DFT results

compound & symmetry & method & E_hull [meV atom⁻¹] & cohesive energy of the solid [eV per atom] & electronic density of states at the Fermi level N(EF) [per eV per atom] & Sommerfeld parameter γ from the bare DOS at EF [mJ/(mol K²)] & ρ_calc [g/cm³] & energy of formation including the spin-orbit interaction [eV per atom] \\
\hline
LiNbO3-type LiReO3 & - & r²SCAN & 65 & 5.39 & 0.42 & 4.95 & 8.00 & -1.862 \\
Sc4GePTe2 & #10 & r²SCAN & 25 & 4.87 & 0.33 & 6.24 & 4.94 & -1.381 \\